r²SCAN predicts that the (101) facet of triclinic Bi4Ta2O11 [P-1, #2] (outermost layer 2 O (out of BiO2), subsurface Bi (out of BiO2) and Bi) has a half the trace of the surface stress tensor (tensile positive) of 0.7 N/m.